DFT results

When Pd₂Au₃Ga₂ [C2/m] is calculated with r2SCAN (remark: metallic, and in good metals electrons carry most of the heat), the bulk over shear modulus is 6.94, the longitudinal sound speed is 3.31 km/s, the transverse sound speed is 1.15 km/s, the mean sound speed is 1.31 km/s, the Debye temperature is 154 K and the minimum lattice thermal conductivity is 0.49 W/(m K).
When ScRuGa [Imma] is calculated with r2SCAN (remark: metallic, and in good metals electrons carry most of the heat), the bulk over shear modulus is 2.40, the longitudinal sound speed is 5.60 km/s, the transverse sound speed is 2.90 km/s, the mean sound speed is 3.24 km/s, the Debye temperature is 380 K and the minimum lattice thermal conductivity is 0.98 W/(m K).
We ran r2SCAN on BaCaCuS₃ [C2/m] and found that its bulk over shear modulus is 2.10, its longitudinal sound speed is 3.94 km/s, its transverse sound speed is 2.13 km/s, its mean sound speed is 2.37 km/s, its Debye temperature is 245 K and its minimum lattice thermal conductivity is 0.55 W/(m K).
We ran r²SCAN+rVV10 on Nb₂PtSe₂S₄ [C2/m] (remark: metallic, and in good metals electrons carry most of the heat) and found that its bulk over shear modulus is 1.88, its longitudinal sound speed is 3.66 km/s, its transverse sound speed is 2.04 km/s, its mean sound speed is 2.28 km/s, its Debye temperature is 248 K and its minimum lattice thermal conductivity is 0.58 W/(m K).
We ran r²SCAN+U on Dy₅Mo₂O₁₂ [C2] and found that its bulk over shear modulus is 2.43, its longitudinal sound speed is 5.72 km/s, its transverse sound speed is 2.95 km/s, its mean sound speed is 3.30 km/s, its Debye temperature is 417 K and its minimum lattice thermal conductivity is 1.2 W/(m K).
We ran r2SCAN on TiNi4Al3 [P4/mmm] (remark: metallic, and in good metals electrons carry most of the heat) and found that its bulk over shear modulus is 2.16, its longitudinal sound speed is 6.80 km/s, its transverse sound speed is 3.63 km/s, its mean sound speed is 4.06 km/s, its Debye temperature is 526 K and its minimum lattice thermal conductivity is 1.5 W/(m K).
We ran r2SCAN on ZrMnRh₄Zn₂ [P4/mmm] (remark: metallic, and in good metals electrons carry most of the heat) and found that its bulk over shear modulus is 2.50, its longitudinal sound speed is 5.39 km/s, its transverse sound speed is 2.75 km/s, its mean sound speed is 3.09 km/s, its Debye temperature is 377 K and its minimum lattice thermal conductivity is 1.0 W/(m K).
We ran r2SCAN on K2Ta4O11 [R-3c] and found that its bulk over shear modulus is 3.65, its longitudinal sound speed is 5.78 km/s, its transverse sound speed is 2.59 km/s, its mean sound speed is 2.92 km/s, its Debye temperature is 376 K and its minimum lattice thermal conductivity is 1.1 W/(m K).